DFT results

1. InAl3P2As2 in R3m: PET-MAD-S 1.6 (machine-learned potential) unit cell volume (hexagonal axes, 48 atoms) 1103 Å³
2. Ti5SiO12 in P1: rigid-ion Morse (force field) volume of the unit cell 284.2 Å³, number of formula units Z 1
3. MgZn3O4 in Amm2: rigid-ion Morse (force field) unit-cell volume 196.1 Å³, number of formula units Z 2, volume per atom 12.26 Å³
4. Au2Se in Pn-3m: r²SCAN volume of the conventional unit cell 171.4 Å³, number of atoms in the cell 6
5. La7LuSi8O28 in P1: PBEsol volume of the conventional unit cell 590.6 Å³, number of formula units Z 1
6. WCrMnAl in F-43m: r²SCAN unit-cell volume 209.3 Å³, number of formula units Z 4
7. YZrCo6B4 in Pmmm: r²SCAN cell volume 125.8 Å³, number of formula units Z 1, volume per atom 10.48 Å³
8. dicesium oxide (Cs2O) in R-3m: PBE cell volume V (hexagonal axes, Z = 3) 353.9 Å³
9. Ba3SrSn2O8 in Cm: rigid-ion Morse (force field) (remark: doubtful) cell volume V 449.4 Å³, number of formula units Z 2, volume per atom 16.05 Å³
10. CsCl-type CaCd: r²SCAN unit cell volume 55.59 Å³, number of formula units Z 1
11. spinel magnesium thioaluminate: r²SCAN volume of the conventional unit cell 1056 Å³, number of atoms in the cell 56
12. Pd5Pt in C2/m: r²SCAN volume of the conventional unit cell (12 atoms) 180.2 Å³
13. BaMgBi2 in Imm2: r²SCAN cell volume 558.4 Å³, number of atoms in the cell 16, volume per atom 34.90 Å³
14. MgSn2TeO6 in Fm-3m: PBEsol cell volume V (40 atoms) 497.8 Å³
15. InGaSe2 in P-6m2: MACE-MPA-0+D3(BJ) (machine-learned potential) cell volume 219.8 Å³, number of atoms in the cell 8
16. LaSc2Ru in P4/mmm: r²SCAN unit cell volume (Z = 1) 94.64 Å³
17. NaCaB5O6(OH)6·5H2O in P-1: HSE06+D3 unit cell volume 660.0 Å³, number of atoms in the cell 80
18. Li2HgI4 in I-4: HSE06 volume of the conventional unit cell (14 atoms) 527.2 Å³
19. ZrNi6Pt2 in Immm: PBEsol cell volume V (18 atoms) 224.1 Å³
20. Sc8CoIr in P-1: PET-OMat-S (machine-learned potential) volume of the unit cell 213.3 Å³, number of atoms in the cell 10
21. Na2WTcO6 in P21/m: r²SCAN cell volume V (Z = 2) 224.6 Å³
22. Mg2Ga in P4/nmm: MACE-MPA-0 (machine-learned potential) unit cell volume (Z = 2) 127.0 Å³
23. Ca2Ho3Se6 in C2/m: r2SCAN+rVV10 volume of the unit cell 574.2 Å³, number of formula units Z 2
24. NaLiGeO3 in Cm: r²SCAN unit cell volume (24 atoms) 303.8 Å³